DFT results

| Compound | Symmetry | Case | Method | Remark | Result |
|---|---|---|---|---|---|
| CuIn₃As₂Se₂ | P-4m2, No. 115 | (0 0 1) facet | r²SCAN | on (001), next to Cu and Se | ΔE‡_diss from H₂(g) (r²SCAN) 1.777 eV; r2SCAN energy of H₂ fragments coadsorbed on neighboring sites 1.75 eV; H₂ dissociation TS energy (r2SCAN) 1.78 eV |
| HfNi2Si2 | I4/mmm | - | r²SCAN | - | elastic tensor component C11 276 GPa; elastic tensor component C12 123 GPa; elastic tensor component C13 156 GPa; elastic tensor component C33 301 GPa; elastic tensor component C44 103 GPa; elastic tensor component C66 92.6 GPa |
| Ta₂NbWMo₂N₄ | Amm2, No. 38 | - | GGA-PBEsol | - | total magnetic moment per atom 0.00 Bohr magnetons per atom |
| Fe₃Al₂Si₄ (001) [Cmcm] grown on Ru (0001) [P6₃/mmc], coincidence cell 2 | - | - | r2SCAN+rVV10 | - | W_sep 4.80 J/m2; smallest cross-interface atomic separation 2.26 Å; work function difference (film minus the substrate) -0.476 eV |